pentahydrite (MgSO4·5H2O) by r2SCAN+D3 -> unit cell volume (Z = 2) 351.1 Å³, volume per atom 8.360 Å³
ScGaAlInO6 (space group R3) by MACE-MPA-0 (machine-learned potential) -> unit cell volume (hexagonal axes, 30 atoms) 327.2 Å³